Calculated properties

* MoReS4 [P-6m2]: rev-vdW-DF2 cell volume V (6 atoms) 106.0 Å³, volume per atom 17.67 Å³
* C2ON2 [Cmc21]: r2SCAN+rVV10 cell volume V (Z = 4) 222.4 Å³
* HfZrO [P3m1]: DFT (r2SCAN) cell volume V (3 atoms) 47.07 Å³
* Ni4BiB3O10 [Cm]: PBE+U cell volume V 380.2 Å³, number of formula units Z 2, volume per atom 10.56 Å³
* YCd4O(BO3)3 [Cm]: DFT-LDA cell volume V 409.3 Å³, number of formula units Z 2
* YTi2N3 [P-3m1]: SCAN+rVV10 cell volume V 65.44 Å³, number of formula units Z 1, volume per atom 10.91 Å³
* Ca3SrNb2O9 [P-3m1]: DFT (PBEsol) cell volume V 222.5 Å³, number of atoms in the cell 15
* Ga3NPSb [Cm]: DFT (r2SCAN) cell volume V 229.6 Å³, number of formula units Z 2
* YScSi3Ge3 [C2/m]: DFT (PBEsol) cell volume V 581.5 Å³, number of atoms in the cell 32
* MgPdAu6 [Fmmm]: DFT (r2SCAN) cell volume V (Z = 4) 545.6 Å³
* Sc2InGaO6 [R-3]: MACE-MPA-0+D3(BJ) (machine-learned potential) cell volume V (hexagonal axes, 30 atoms) 366.5 Å³, volume per atom 12.22 Å³
* L12 YbIn3: B3LYP cell volume V 110.5 Å³, number of formula units Z 1
* Sr3Al3Si2SbO14 [P321]: DFT (r2SCAN) cell volume V 293.6 Å³, number of atoms in the cell 23, volume per atom 12.76 Å³
* LaIr2Al2 [P4/nmm]: DFT (r2SCAN) cell volume V (Z = 2) 188.9 Å³
* Sc4CSb2 [I4/mmm]: DFT (PBEsol) cell volume V 283.6 Å³, number of atoms in the cell 14
* CuHg2AlS4 [I-42m]: DFT (r2SCAN) cell volume V (16 atoms) 350.2 Å³
* MnFe2 [Fd-3m]: DFT (r2SCAN) cell volume V 311.5 Å³, number of atoms in the cell 24, volume per atom 12.98 Å³
* HfSi3C2Ge2 [P3m1]: PET-MAD-S 1.6 (machine-learned potential) cell volume V 119.1 Å³, number of atoms in the cell 8
* magnesium metavanadate [C2/m]: DFT (r2SCAN) cell volume V (Z = 2) 233.5 Å³
* mercury(II) sulfate [Pmn21]: DFT (r2SCAN) cell volume V 154.2 Å³, number of formula units Z 2, volume per atom 12.85 Å³
* trinickel boride [Pnma]: DFT (PBE) cell volume V 151.4 Å³, number of atoms in the cell 16
* LiAg2PSe4 [I-4]: DFT (r2SCAN) cell volume V (16 atoms) 386.3 Å³
* Ir5Rh4 [Immm]: DFT (r2SCAN) cell volume V (Z = 2) 251.7 Å³
* Mn6AlGaN2 [Fm-3m]: hybrid DFT (HSE06) (remark: doubtful) cell volume V (40 atoms) 563.6 Å³
* NbTi3Si4 [Pmmm]: DFT (PBEsol) cell volume V (8 atoms) 115.8 Å³
* chalcopyrite CuAlS2 [I-42d]: PW91 cell volume V (Z = 4) 301.1 Å³, volume per atom 18.82 Å³
* GaBP2 [P-4m2]: PET-OMAD-S (machine-learned potential) cell volume V (4 atoms) 61.65 Å³, volume per atom 15.41 Å³
* ZnSnSb2 [P-4m2]: r2SCAN+SOC cell volume V (4 atoms) 126.2 Å³
* Mg2SSe [P-4m2]: vdW-DF2 cell volume V 104.7 Å³, number of formula units Z 1
* SnPb5S3Se3 [Cm]: DFT (r2SCAN) cell volume V 668.3 Å³, number of atoms in the cell 24
* Al4SnGeTe2 [I-4]: hybrid DFT (HSE06) cell volume V 456.0 Å³, number of formula units Z 2
* SrNi4Sb12 [Im-3]: DFT (r2SCAN) cell volume V (Z = 2) 802.1 Å³, volume per atom 23.59 Å³